Compound & Space group & Functional & Unit-cell volume [Å³] & Number of formula units Z & Volume per atom [Å³] \\
\hline
TiAg$_{2}$ & #191 & optB86b-vdW & 50.49 & 1 & 16.83 \\